With GW (G0W0@r2SCAN), we obtain for KH3F4 (R-3c) a calculated energy band gap of 13.1 eV.
With SevenNet-0 (machine-learned potential), we obtain for ZrTaV2GeSi (P4mm, no. 99) (1/1 SL) a bulk modulus B of 176 GPa.
With DFT-r2SCAN, we obtain for Ti3Ni2IrGa3 (P-62m) an interband ε_2 at 3 eV of 20 and an interband ε_2 at 5 eV of 8.5.
Calculations on Sc2AsN (P4/mmm, no. 123) with DFT-HSE06 yield a calculated energy band gap of 0.0 eV.
With DFT-r2SCAN, we obtain for BaSrMgSi2O7 (P21) a Fröhlich polaron constant α of conduction electrons of 2.69, a polaron binding energy E_pol (electron) of 148 meV, a polaron mass for electrons of 0.80 m₀, a hole Fröhlich coupling constant of 11.0 and an averaged LO-phonon energy E_LO of 53 meV.
Calculations on Hf3MnB7 (Cmcm, no. 63) with DFT-r2SCAN yield a Fermi-level DOS projected onto Hf 5d orbitals (per eV per Hf atom) of 0.31, a Fermi-level DOS projected onto Mn 3d orbitals (per eV per Mn atom) of 0.73 and a Fermi-level DOS projected onto B 2p orbitals (per eV per B atom) of 0.068.
Calculations on CdI2-type germanium diiodide (P-3m1, no. 164) with r2SCAN+rVV10 (remark: without LO-TO splitting) yield an ω_max(Γ) of 175 1/cm.
Calculations on Rb2TeSe2 (Cmc21, no. 36) with r2SCAN with spin–orbit coupling (remark: The undoped crystal's own electrons and holes change the coefficient by 10 μV/K or more up to 10¹⁹ per cm³ at 900 K, and the second set's often at heavier doping and lower temperature too. Those values hang on the gap, and on giving electrons and holes the same relaxation time. r2SCAN usually makes a gap too narrow. HSE06 gives these bands a gap of 1.41 eV) yield an a-axis electrical conductivity per relaxation time σ/τ of the undoped material at 600 K of 0.0014 ×10¹⁸ per Ω m s, an a-axis electrical conductivity per relaxation time σ/τ of the undoped material at 900 K of 0.056 ×10¹⁸ per Ω m s, a conductivity-to-relaxation-time ratio (undoped, b direction, 600 K) of 0.00013 ×10¹⁸ per Ω m s, a conductivity-to-relaxation-time ratio (undoped, b direction, 900 K) of 0.0043 ×10¹⁸ per Ω m s, a σ_cc/τ at zero doping and T = 600 K of 0.00090 ×10¹⁸ per Ω m s and a σ_cc/τ at zero doping and T = 900 K of 0.038 ×10¹⁸ per Ω m s.
With DFT-PBEsol, we obtain for Mg2ScPd9 (R-3m, no. 166) (lattice parameters set to Mg2ScNi9 values) a density of electronic states g(E) within roughly 0.4 eV on either side of the Fermi level of 0.498 states/eV per atom.
With DFT-r2SCAN, we obtain for Pd2Ag3 (P21/m, no. 11) a Re(ε) at 633 nm of -7.9 and an ε_2 at 633 nm of 16.
With DFT-r2SCAN, we obtain for Ta10W (C2/m, no. 12) a single-crystal elastic constant C44 of 65.5 GPa, a single-crystal elastic constant C55 of 63.6 GPa, a single-crystal elastic constant C66 of 71.0 GPa, a single-crystal elastic constant C15 of -4.2 GPa, a single-crystal elastic constant C25 of 5.9 GPa and a single-crystal elastic constant C35 of -4.6 GPa.
With r2SCAN+DMFT at 600 K with a fixed double counting, paramagnetic, we obtain for Mn6Co5Ga (Pmmm, no. 47) (double counting: fixed, bands: r2scan, kelvin: 600) a DMFT gap in the paramagnetic phase of 0.0 eV, a largest long-lived local moment along one axis in paramagnetic DMFT of 3.33 Bohr magnetons and a largest DMFT instantaneous on-site magnetic moment (z component) of 3.54 Bohr magnetons.
Calculations on NaNbB4 (P6/mmm, no. 191) with DFT-r2SCAN yield an unscreened free-electron (Drude) plasma energy of 2.96 eV, a minimum Drude plasma frequency over polarization directions of 1.12 eV, a position of the lowest plasmon resonance of 7.98 eV, a solar absorptance α_s (opaque) of 55 %, a visible light transmittance of a 10 nm film of 36 % and a width of the hyperbolic frequency range of 0.00 eV.
With r2SCAN+rVV10, we obtain for SrPdTe (P63/mmc, no. 194) a Bader volume averaged over Sr sites of 19.1 Å³, a Bader volume averaged over Pd sites of 25.3 Å³ and a Bader volume averaged over Te sites of 33.9 Å³.
With DFT-r2SCAN, we obtain for TiNiGa (P-6m2, no. 187) a resistivity–mean free path product along the worst axis of 17.1 ×10⁻¹⁶ Ω m² and a current spin polarization of 4 %.
Calculations on Cs2MgSnBr6 (Fm-3m) with r2SCAN+rVV10 yield a zz component of the Cs electric-field-gradient tensor in its principal axis system of 0.00 ×10²¹ V/m², a zz component of the Mg electric-field-gradient tensor in its principal axis system of 0.00 ×10²¹ V/m², a zz component of the Sn electric-field-gradient tensor in its principal axis system of 0.00 ×10²¹ V/m², a zz component of the Br electric-field-gradient tensor in its principal axis system of 20.0 ×10²¹ V/m², a (V_xx − V_yy)/V_zz at the Br site of 0.00 and an unsigned quadrupole coupling constant (QCC) of Br of 149 MHz.
With DFT-r2SCAN, we obtain for W2Co21B6 (Fm-3m, no. 225) a calculated energy band gap of 0.0 eV.
With DFT-r2SCAN, we obtain for Zn2GeSe4 (I-42m, no. 121) (remark: signs depend on the cell's orientation) a 41 component of the linear electro-optic tensor r of 4.16 pm/V and a 63 component of the linear electro-optic tensor r of 3.80 pm/V.
Calculations on Nb2RuGa3 (P63/mmc, no. 194) with DFT-r2SCAN yield an atomic volume of 15 Å3/atom.
Calculations on Sr4AsPBr2 (P2/m, no. 10) (absolute temperature 300 K) with r2SCAN+rVV10 yield a heat-carrier mean free path (median) of 15 nm, a thermal-conductivity-weighted median phonon group velocity of 1.8 km s⁻¹ and a median τ_ph (heat carriers) of 7.1 ps.
In the lab, MgGa2O4 (spinel, Fd-3m) shows a bulk modulus of 192 GPa (single crystal, 298 K, calculated from measured stiffnesses). Calculations on magnesium gallate (R3m, no. 160) with DFT-r2SCAN yield a band gap pressure coefficient of 42.1 meV/GPa, a calculated band gap volume deformation potential of -7.88 eV, a calculated volume deformation potential of the minimum direct band gap of -7.88 eV and a bulk modulus (K) of 187 GPa.
Calculations on Ca3PuBr8 (R-3m) with r2SCAN+rVV10 yield a local magnetic moment on Pu of 5.51 Bohr magnetons.
Calculations on Pd4Cu5Ge (P-1, no. 2) with DFT-r2SCAN yield a Bader volume averaged over Pd sites of 15.6 Å³, a Bader volume averaged over Cu sites of 11.3 Å³ and a Bader volume averaged over Ge sites of 13.0 Å³.
With r2SCAN with spin–orbit coupling, we obtain for holes in the valence band of AgHgSBr (Pmma, no. 51) a thermopower at 900 K for a doping level of 1e+18 cm⁻³ of 794 μV K⁻¹, a thermopower at 900 K for a doping level of 1e+19 cm⁻³ of 596 μV K⁻¹, a thermopower at 900 K for a doping level of 1e+20 cm⁻³ of 397 μV K⁻¹ and a thermopower at 900 K for a doping level of 1e+21 cm⁻³ of 198 μV K⁻¹.